Simulation summary

crystal & space group & case & method & remark & Seebeck coefficient (1e+18 cm⁻³ doping, 600 K) [uV/K] & Seebeck coefficient (1e+19 cm⁻³ doping, 600 K) [uV/K] & Seebeck coefficient (1e+20 cm⁻³ doping, 600 K) [uV/K] & Seebeck coefficient (1e+21 cm⁻³ doping, 600 K) [uV/K] \\
\hline
LiN$_3$·H$_2$O & P6$_3$/mcm & electrons in the conduction band & r²SCAN+SOC & - & -654 & -456 & -261 & -90 \\
Ba$_3$Zn$_2$As$_4$ & C2/m & electrons in the conduction band & r²SCAN+SOC & The undoped crystal's own electrons and holes change the coefficient by 10 μV/K or more up to 10²⁰ per cm³ at 300 K, up to 10²⁰ at 600 K and up to 10²⁰ at 900 K, and the second set's often at heavier doping and lower temperature too. Those values hang on the overlap, and on giving electrons and holes the same relaxation time. r2SCAN can close a real gap. HSE06 gives these bands no gap & -11 & -13 & -31 & -23 \\